DFT results

When LuYN2 in P4/mmm is calculated with MACE-MPA-0 (machine-learned potential), the unit cell volume is 56.59 Å³, the number of atoms in the cell is 4 and the volume per atom is 14.15 Å³.
When NiAs-type niobium monosulfide is calculated with HSE12s, the conventional cell volume is 60.80 Å³, the number of formula units Z is 2 and the volume per atom is 15.20 Å³.